Calculated properties

Compound, Space group, Method, Result
Mo₂Ni₅Pt₂, C2/m, DFT-r2SCAN, energy of formation -0.1 eV/atom
Ti10NiSb5, I422, DFT-r2SCAN, volume 18 Å³/atom